DFT results

r2SCAN predicts that ZrNb2Ir (space group F-43m, #216) has a zirconium 4d density of states at the Fermi energy per eV per zirconium atom of 0.34, a niobium 4d density of states at the Fermi energy per eV per niobium atom of 0.78 and an iridium 5d density of states at the Fermi energy per eV per iridium atom of 0.49. PBEsol predicts that Cs2K2ZnP2 (space group R-3m, #166) (remark: doubtful) has an average electronic part of the relative permittivity of 5.058 and a directionally averaged long-wavelength refractive index of 2.249. r2SCAN+rVV10 gives Mo2N (101) on a CaF2 (111) substrate a minimum interfacial distance of 2.17 angstrom and an interface dipole of 1.31 eV. EAM (force field) predicts that NiAg5 (space group Cmmm, #65) (+1.5% biaxial strain in the (001) plane) has a ΔE vs. the undeformed cell of 1.963 meV atom⁻¹ and an avg. in-plane stress (+ = tension) of 1.230 GPa.